| Compound | Space group | Theory | Formation energy [eV per atom] |
|---|---|---|---|
| YScO3 | P6_3cm | r²SCAN | -3.8 |